First-principles data

## Co3 Ga4 (I-4m2, no. 119), (001) slab, slab: large
RPBE results
C adsorption energy (RPBE): 2.90 eV
O adsorption energy (RPBE): -0.10 eV
carbon adsorption energy minus oxygen adsorption energy calculated with the RPBE functional: 3.00 eV

## B4 Dy1 Re1 (Pbam, no. 55), (211) slab
RPBE results
C adsorption energy (RPBE): 2.01 eV